Simulation summary

Calculations on Sb-121 Moessbauer spectrometry of Ca1 Sb4 Te7 in #164 with r²SCAN+rVV10 yield a ⟨δ⟩ relative to InSb of -6.42 mm/s.

Calculations on Sb-121 Moessbauer spectrometry of Ag1 Sb6 Te10 in #166 with r²SCAN+rVV10 yield a ⟨δ⟩ relative to InSb of -5.71 mm/s.